| Compound | Method | Remark | Kubo-Greenwood resistivity at room temperature [uOhm cm] |
|---|---|---|---|
| copper-titanium-nickel-nitrogen glass (63 at.% Cu, 14 at.% Ti, 7 at.% Ni and 16 at.% N) | r²SCAN | a learned potential made the glass; the alloy has partly unmixed; some cells are partly ordered | 126 |
| glassy tungsten-niobium (64 at.% W and 36 at.% Nb) | r²SCAN | a learned potential made the glass; some cells are partly ordered | 121 |
| nickel-copper-silicon-phosphorus glass (45 at.% Ni, 14 at.% Cu, 18 at.% Si and 23 at.% P) | r²SCAN | a learned potential made the glass | 183 |
| glassy nickel-tantalum-boron (65 at.% Ni, 30 at.% Ta and 5 at.% B) | r²SCAN | a learned potential made the glass; some cells are partly ordered | 163 |
| nickel-tungsten-silicon-nitrogen glass (60 at.% Ni, 9 at.% W, 9 at.% Si and 22 at.% N) | r²SCAN | a learned potential made the glass | 189 |